Calculated properties

hafnium triselenide (001) (P2₁/m)/silicon nitride (101̄0) (P31c)
functional: r2SCAN+rVV10 with HSE06 band edges
valence band offset of the film with respect to the substrate: 0.527 eV
conduction band offset of the film with respect to the substrate: -4.79 eV

Ta₃SeBr₇ in P3m1
functional: r2SCAN+rVV10 shifted to the HSE06 gap
static refractive index n(0): 2.59
ε_inf: 6.73
refractive index n (λ = 589 nm): 2.47
zero-frequency electronic birefringence Δn(0): 0.312
birefringence at a wavelength of 589 nm: 0.434
direct absorption onset at α = 1 μm⁻¹: 1.52 eV

CuAg₂SbTe₄ in I4̄2m, (112) surface
functional: r2SCAN+rVV10
surface energy per unit area: 0.4 J/m²

RbAg2TiF8 in P-1
functional: r2SCAN
occupation n_2p per F atom: 5.6
F 2p-band center vs. VBM (occupied states): -3.83 eV

GeOF₂ in Pnna, negative charge carriers (e⁻)
functional: HSE06 + spin-orbit coupling
thermopower at 600 K for a doping level of 1e+18 cm⁻³: -521 uV/K
thermopower at 600 K for a doping level of 1e+19 cm⁻³: -324 uV/K
thermopower at 600 K for a doping level of 1e+20 cm⁻³: -146 uV/K

Co₃Ir in P6̄m2, (112̄0) surface, 6.4 Å slab
functional: PBEsol
theoretical band gap Eg: 0.0 eV

Au₂SbS₂ in C2/m
functional: r2SCAN+rVV10
first-neighbor distance r(Au–S): 2.30 Å
first-neighbor distance r(Sb–S): 2.53 Å

Fr2BaZn3F12 in R-3m
functional: r2SCAN
degree of spin polarization of the current: -100 %

VPb₃Br₈ in R3̄m
functional: r2SCAN+U+rVV10
effective mass of electrons: 0.75 m0

WRb₂O₄ in C2/m, native oxygen interstitial (Oᵢ)
functional: r2SCAN with HSE06 band edges
zero-phonon line (ZPL) for hole capture at q = -1: 3.32 eV
relaxation energy for hole capture in charge state -1: 2.31 eV
average phonon energy ⟨ħω⟩ for hole trapping at a defect of charge -1: 24 meV
lower-bound Huang-Rhys factor for capture of a hole by the defect with charge -1: 94.3
crossing-point barrier for nonradiative multiphonon hole capture by the center in charge state -1: 0.11 eV
emission maximum assuming radiative hole capture by a center of charge -1: 1.01 eV

Bi₂NdO₄Br in P4/mmm
functional: r2SCAN
formation energy from the elements: -2.1 eV atom⁻¹

AuAg in R3̄m
functional: PBEsol+SOC
average DOS within approximately ±0.2 eV of the Fermi level: 0.281 states/eV per atom

Fe₃Si in Fm3̄m, tin substitutional on silicon (Sn_Si), substituted fraction x = 1/8
functional: PBEsol
remark: doubtful
total magnetic moment per cell: 39.45 Bohr magnetons

SnSrTe₂ in R3̄m
functional: r2SCAN+rVV10
electron DOS effective mass: 0.35 m0
effective DOS Nc (T = 300 K): 5.2e+18 cm⁻³
energy distance from the lowest conduction band to the next: 0.34 eV
hole effective mass: 0.42 m0
hole DOS effective mass: 0.37 m0
300 K effective density of valence-band states NV: 5.7e+18 cm⁻³

HfK₂Br₆ in C2/m
functional: PBEsol
remark: doubtful
direction-averaged hole mass mh (harmonic mean): 1.387 m0

In₂O₃ in Pnma
functional: r2SCAN+rVV10
ρ_calc: 7.93 g/cm³
energy relative to competing phases: 204 meV atom⁻¹
cohesive energy Ec: 4.47 eV atom⁻¹
experiment: In2O3 (Ia-3): cohesive energy 4.46 eV per atom (heats of formation); In2O3 (bixbyite, Ia-3): density 7.12 g/cm³ (theoretical density from X-ray cell)

Ga₂AgRhLa in P4/nmm
functional: r2SCAN
occupation n_5d per La atom: 2.0
lanthanum 5d band centre (filled states only, Fermi level at zero): -2.52 eV
occupation n_4f per La atom: 0.2
lanthanum 4f band centre (filled states only, Fermi level at zero): -1.72 eV
occupation n_4d per Rh atom: 8.3
rhodium 4d band centre (filled states only, Fermi level at zero): -2.62 eV

V₂Zr₃C₅ in R3̄m, hafnium substitutional on zirconium (Hf_Zr) (site 2 of 2), substituted fraction x = 1/12
functional: HSE06
remark: doubtful: the cells may differ in a second way, such as a distortion that only some of them made, so their differences needn't come from the stated change
substitution energy E_sub: -0.4 eV

Sb on AlGaAs2(001)
functional: r2SCAN with HSE06 band edges
remark: this method failed a lab check: a barrier's change between two contacts on one III–V crystal; this method failed a lab check: a barrier's change between two nitrides or other such compounds on Si or Ge
n-SBH: 0.99 eV
p-SBH: 0.75 eV

Ni₂Fe₃Mn in P4mm
functional: PBEsol
volume: 11 A^3/atom

AlVTi₅C₃ in R3m
functional: PBEsol
average DOS within approximately ±0.2 eV of the Fermi level: 0.620 states/eV per atom
spin polarization near EF: 6.31 %
largest local spin magnetic moment μ_spin: 0.159 Bohr magnetons

CoZr₃As₂ in Pnma
functional: r2SCAN
principal EFG component Vzz at the Co site: -2.61 ×10²¹ V/m²
asymmetry parameter η of the Co EFG tensor: 0.78
Co quadrupolar coupling magnitude: 26.5 MHz
highest-frequency Co NQR line: 5.32 MHz

VPdS₂ in R3m
functional: r2SCAN
formation energy from the elements: -0.8 eV atom⁻¹

I-42d ZnGeAs2(101) on I-42d ZnSnP2(101), fit 3
functional: r2SCAN+rVV10 with HSE06 band edges
remark: not checked against measurements
valence band offset of the film with respect to the substrate: 0.48 eV
conduction band offset of the film with respect to the substrate: -0.21 eV